| Formula | Symmetry | Case | Theory | Remark | Result |
|---|---|---|---|---|---|
| Sr4Ru4O11 | P1 | at 300 K | DFT (r2SCAN) | - | 50% quantile of the κ<sub>L</sub>-weighted phonon frequency distribution for a 100 nm grain size 89 cm^-1; 90% quantile of the κ<sub>L</sub>-weighted phonon frequency distribution for a 100 nm grain size 555 cm^-1 |
| ThBaTe<sub>4</sub> | C2/m | - | r2SCAN+rVV10 | - | absolute value of the nuclear quadrupole coupling constant of thorium 751 MHz; frequency of the uppermost Th NQR line 200 MHz |
| AuCu<sub>3</sub>S<sub>2</sub> | P1 | n-type carriers | r2SCAN with spin–orbit coupling | The undoped crystal's own electrons and holes change the coefficient by 10 μV/K or more up to 10¹⁸ per cm³ at 600 K and up to 10¹⁹ at 900 K, and the second set's often at heavier doping and lower temperature too. Those values hang on the gap, and on giving electrons and holes the same relaxation time. r2SCAN usually makes a gap too narrow. HSE06 gives these bands a gap of 1.12 eV | maximum power factor divided by relaxation time at 300 K 6.9 ×10¹⁰ W/(m K² s); maximum power factor divided by relaxation time at 600 K 20 ×10¹⁰ W/(m K² s); maximum power factor divided by relaxation time at 900 K 37 ×10¹⁰ W/(m K² s) |
| Ag<sub>3</sub>RbTeSe | P3m1 | - | DFT (PBEsol) | - | static dielectric constant ε<sub>0</sub> 8 |